DFT results

Task: estimate the r²SCAN+SOC result for spinel MgRh2O4 [Fd-3m] (remark: The undoped crystal's own electrons and holes change the coefficient by 10 μV/K or more up to 10¹⁸ per cm³ at 900 K, and the second set's often at heavier doping and lower temperature too. Those values hang on the gap, and on giving electrons and holes the same relaxation time. r2SCAN usually makes a gap too narrow. HSE06 gives these bands a gap of 3.12 eV; The holes are so heavy that they may hop rather than move in bands, which the calculation assumes).
Answer: intrinsic conductivity normalised by the relaxation time τ at 900 K 0.0026 ×10¹⁸ per Ω m s